Q: What does r2SCAN meta-GGA give for Ta3AuC2 (P63/mmc)?
A: The interband contribution to ε2 at 0.5 eV is 92, the interband contribution to ε2 at 0.75 eV is 79, the interband contribution to ε2 at 1 eV is 36, the interband contribution to ε2 at 1.25 eV is 27, the interband contribution to ε2 at 1.5 eV is 29 and the interband contribution to ε2 at 2 eV is 27.

Q: What does HSE06+SOC give for Ag1 S3 Sr1 Y1 (C2/m)?
A: The intrinsic Seebeck coefficient at 900 K is -257 uV/K.

Q: What does r2SCAN meta-GGA give for Ca2RhGa6 (C2/m)?
A: The absorption cross section per unit volume of a small sphere in water from 400 to 700 nm is 13 μm²/μm³ and the absorption cross section per unit volume of a small sphere in water from 700 to 1350 nm is 3.8 μm²/μm³.

Q: What does HSE06 hybrid DFT give for Ba-site Y (YBa) in Ba2 La1 Nb1 O6 (C2/m) (remark: further charges may be stable)?
A: The (+1/0) CTL above the VBM is 4.17 eV and the (+1/0) CTL below the CBM is 0.41 eV.